When barium strontium tin nitride (BaSrSn₂N₄) [I4̄] (uniaxially strained by +1% along [110], zero transverse strain) is calculated with PBEsol (remark: doubtful), the mean electronic relative permittivity is 6.858 and the long-wavelength refractive index (mean over directions) is 2.619. We ran HSE06 on CsBr2F [P4/mmm] and found that its calculated least direct gap is 3.16 eV and its calculated band gap with spin-orbit coupling is 2.99 eV. We ran r2SCAN on Sr₃In(BO₃)₃(314̄2) surface [R3̄] (terminated by SrO (out of Sr₃B₃O₅) over O, O, Sr₂B₃O₄ (out of Sr₃B₃O₅) and 2 O) and found that its filled surface states above valence top is 1.09 eV, its empty surface states below conduction bottom is 0.98 eV and its tensile surface stress averaged over directions is 0.1 N/m. We ran r2SCAN with HSE06 band edges on an O interstitial in Y₂OS₂ [P2₁/c] and found that its zero phonon line (electron capture at charge +2) is 3.04 eV, its relaxation energy (electron capture at charge +2) is 1.86 eV, its mean phonon energy (electron capture at charge +2) is 37 meV, its lower bound on the Huang Rhys factor (electron capture at charge +2) is 50.5, its classical barrier to nonradiative capture (electron capture at charge +2) is 0.19 eV and its emission peak if radiative (electron capture at charge +2) is 1.18 eV. When Si–As–Se glass (38 at.% Si, 29 at.% As and 33 at.% Se) is calculated with r2SCAN+rVV10 (remark: a learned potential made the glass; this method failed its lab check; its conductivities tend to be low), the Allen-Feldman thermal conductivity at 300 K is 0.178 W/(m K) and the thermal diffusivity at 300 K is 0.132 mm²/s. When barium silver oxide (BaAg₂O₂) [I4₁/amd] is calculated with r2SCAN, the lowest optical phonon at the zone centre (negative if imaginary) is 33.69 cm⁻¹. We ran r2SCAN on the Ca-Ni-Pt-Al compound Ca₂NiPt₃Al₄ [P4̄m2] and found that its nearest neighbours (Ni–Al) is 2.44 Å, its nearest neighbours (Pt–Al) is 2.44 Å and its nearest neighbours (Ca–Pt) is 3.23 Å. We ran DD-RSH-CAM on a Ge antisite on the Sn site in ordered Sn₀.₂₅Ge₀.₇₅O₂ [Immm] and found that its zero phonon line (electron capture at charge +1) is 3.62 eV, its relaxation energy (electron capture at charge +1) is 1.50 eV, its mean phonon energy (electron capture at charge +1) is 61 meV, its lower bound on the Huang Rhys factor (electron capture at charge +1) is 24.5, its classical barrier to nonradiative capture (electron capture at charge +1) is 0.75 eV and its emission peak if radiative (electron capture at charge +1) is 2.12 eV. We ran r2SCAN+rVV10 on europium rhenium oxide (EuRe₂O₈) [P3̄m1] and found that its energy above hull is 2 meV/atom, its cohesive energy is 5.90 eV/atom, its density is 6.19 g/cm³ and its formation energy with spin-orbit coupling is -2.148 eV/atom. When Cu₂GeS₃ [Imm2] is calculated with PBEsol, the reflectance at 589 nm is 27.68 %, the refractive index at 589 nm is 2.887, the extinction coefficient at 589 nm is 0.926, the refractive index at 193 nm is 2.147 and the extinction coefficient at 193 nm is 1.640. We ran r2SCAN on the Sr-Mg compound Sr₂Mg₇ [R3̄m] and found that its width of hyperbolic range is 0.00 eV and its mean interband ε2 from 800 to 2500 nm is 39. When strontium calcium silicide (Sr₂Ca₃Si₇) [P6̄2m] is calculated with r2SCAN, the permittivity at 633 nm (ε1) is 9.7 and the permittivity at 633 nm (ε2) is 8.8. We ran r2SCAN+rVV10 on cubic Na₃Bi and found that its mean on site force constant (Na) is 26 N/m and its mean on site force constant (Bi) is 47 N/m. We ran r2SCAN on the Pd-Ag-Au compound PdAgAu [C2] and found that its volume is 16.5 Å³ per atom. When BaFe2In9 [P6/mmm] is calculated with r2SCAN, the largest spin moment within a sphere is 2.33 μB. We ran r2SCAN on the Sc-Zn-In compound Sc₅Zn₄In [P4/mmm] and found that its formation energy is -0.44 eV per atom. When palladium germanide (Pd₄Ge) [P1̄] is calculated with r2SCAN, the elastic constant (C24) is 9.7 GPa, the elastic constant (C25) is 5.1 GPa, the elastic constant (C26) is -8.9 GPa, the elastic constant (C34) is -11.9 GPa, the elastic constant (C35) is 13.0 GPa and the elastic constant (C36) is 7.2 GPa. We ran r2SCAN on Nb3Ru4Sn [Pmma] and found that its resistivity times mean free path along worst axis is 17.2 ×10⁻¹⁶ Ω m² and its spin polarisation of current is 5 %. When gadolinium bismuth oxide (Gd₃Bi₂O₈) [Cm] is calculated with r2SCAN, the elastic constant (C44) is 19.7 GPa, the elastic constant (C55) is 57.3 GPa, the elastic constant (C66) is 22.9 GPa, the elastic constant (C15) is 4.3 GPa, the elastic constant (C25) is 1.5 GPa and the elastic constant (C35) is -8.0 GPa. We ran r2SCAN on titanium chromium gallium carbide (TiCr₃Ga₂C₂) [P3m1] and found that its formation energy is -0.28 eV per atom. We ran r2SCAN on bismuth indium oxide (BiInO₄) [P2/c] and found that its elastic constant (C46) is -1.9 GPa. We ran r2SCAN+rVV10 on Y2Te3 [Fddd] and found that its bulk modulus is 35 GPa. We ran r2SCAN+rVV10 on Fm-3m CaSe(100) on P-4m2 AlInP2(100) [zincblende (110)], fit 2 and found that its work of separation is 0.662 J/m², its shortest distance across is 2.58 Å and its interface dipole is -1.58 eV. When a Mn-for-Si substitution in hafnium-silicon-nitrogen-oxygen glass (18.2 at.% Hf, 18.2 at.% Si, 18.2 at.% N and 45.5 at.% O) (mean across sites) is calculated with HSE06 (remark: this method missed its lab check in oxides; a learned potential made the glass; only 3 of 6 sites gave a value), the vertical level above valence band (charge -1 to 0) is 0.17 eV and the vertical level below conduction band (charge -1 to 0) is 4.23 eV.